First-principles data

## glassy Zr30.3Hf3O66.7
r²SCAN results
remark: a learned potential made the glass
static dielectric constant: 25.387